Calculated properties

Task: estimate the r²SCAN result for SrIr₂Ga₂B (P4/mmm).
Answer: boron 2p occupation number per atom 2.4 and occupied B 2p band centre relative to E_F -5.50 eV

Task: estimate the r²SCAN result for Sc₄GaPSe₂ (P2/m).
Answer: phosphorus 3p occupation number per atom 4.1, occupied P 3p band centre relative to E_F -3.19 eV, selenium 4p occupation number per atom 4.8 and occupied Se 4p band centre relative to E_F -4.44 eV